Calculated properties

formula & symmetry & theory & result \\
\hline
In4Hf2SnO12 & P1 & PET-MAD-S 1.6 (machine-learned potential) & volume of the unit cell 232.4 Å³; number of atoms in the cell 19 \\
barium zinc bismuth antimonide Ba$_2$ZnBiSb & Ima2, No. 46 & PET-OMAD-S (machine-learned potential) & conventional cell volume (Z = 4) 711.8 Å³ \\
sulvanite-type Cu$_3$TaTe$_4$ & - & PET-OMAD-S+D3(BJ) (machine-learned potential) & volume of the unit cell 186.5 Å³; number of atoms in the cell 8; volume per atom 23.31 Å³ \\
CdSb$_2$O$_6$ & P$\bar{3}$1m, No. 162 & r²SCAN & unit-cell volume (Z = 1) 115.9 Å³; volume per atom 12.88 Å³ \\